Computed values

When a Zn$_{0.875}$Mg$_{0.125}$S$_{0.0625}$Se$_{0.9375}$/ZnS$_{0.3125}$Se$_{0.5}$Te$_{0.1875}$ heterostructure (substrate: GaAs(001)) is calculated with HSE06 + SOC, the CBM of the second layer relative to the first layer is 0.021 eV, the VBM of the first layer relative to the second layer is -0.363 eV, the theoretical band gap E$_{g}$ of the first layer is 2.458 eV and the theoretical band gap E$_{g}$ of the second layer is 2.115 eV.
When Al0.4375Ga0.5625As/GaAs0.5625P0.4375 on AlP0.8125Sb0.1875(001) is calculated with HSE06 + SOC, the CBM of the second layer relative to the first layer is -0.000556 eV, the VBM of the first layer relative to the second layer is -0.0344 eV, the theoretical band gap E$_{g}$ of the first layer is 1.86 eV and the theoretical band gap E$_{g}$ of the second layer is 1.82 eV.
We ran HSE06 + SOC on a Ga$_{0.5625}$In$_{0.4375}$As/In$_{0.4375}$Al$_{0.5}$Ga$_{0.0625}$As heterostructure (substrate: InP(001)) and found that its CBM of the second layer relative to the first layer is 0.488 eV, its VBM of the first layer relative to the second layer is 0.280 eV, its theoretical band gap E$_{g}$ of the first layer is 0.627 eV and its theoretical band gap E$_{g}$ of the second layer is 1.40 eV.
When In0.375Al0.625As0.375Sb0.625/Al0.125Ga0.875Sb on GaSb(001) is calculated with HSE06 + SOC, the CBM of the second layer relative to the first layer is -0.092 eV, the VBM of the first layer relative to the second layer is -0.384 eV, the theoretical band gap E$_{g}$ of the first layer is 1.192 eV and the theoretical band gap E$_{g}$ of the second layer is 0.716 eV.